First-principles data

Ag2Ti3 [I4/mmm, #139] | HSE06 | softest optical mode frequency at q = 0 (negative if unstable) 117.9 1/cm
B19 IrMo, (001) plane strained biaxially by -1% | MACE-MPA-0 (machine-learned potential) | softest optical mode frequency at q = 0 (negative if unstable) 106.3 1/cm
AgLaSi [I41md, #109], (001) plane strained biaxially by +2.4% | PBEsol | softest optical mode frequency at q = 0 (negative if unstable) 74.17 1/cm
Zn2Ge3O8 [C2/m, #12] | PBEsol | softest optical mode frequency at q = 0 (negative if unstable) 126.0 1/cm
Mo5Sc [C2/m, #12], (001) plane strained biaxially by -0.75% | r2SCAN | softest optical mode frequency at q = 0 (negative if unstable) 145.7 1/cm
Ga4Al2P3As3 [P-4m2] | GFN1-xTB (tight binding) | softest optical mode frequency at q = 0 (negative if unstable) 50.43 1/cm
SnSi2Ge3 [P3m1] | PET-OMAD-S (machine-learned potential) | softest optical mode frequency at q = 0 (negative if unstable) 27.62 1/cm
ordered ZnTe0.75Se0.25 [Amm2, #38] | r2SCAN | softest optical mode frequency at q = 0 (negative if unstable) 13.35 1/cm | relative permittivity ε_r (electronic contribution, averaged over directions) 7.071 | n_avg (long-wavelength limit, mean over directions) 2.659